Formula; Space group; Functional; Result
Ti2TlC MAX phase; -; r²SCAN; resistivity times mean free path along worst axis 83.7 ×10⁻¹⁶ Ω m²
Nb2VGa2; P4/mbm; r²SCAN; "resistivity times mean free path along worst axis 26.1 ×10⁻¹⁶ Ω m²; spin polarisation of current -28 %"
CaGa5; I4/mmm; r²SCAN; resistivity times mean free path along worst axis 135 ×10⁻¹⁶ Ω m²
Hf3CoAl3Ge2; P-62m; r²SCAN; "resistivity times mean free path along worst axis 24.3 ×10⁻¹⁶ Ω m²; spin polarisation of current -16 %"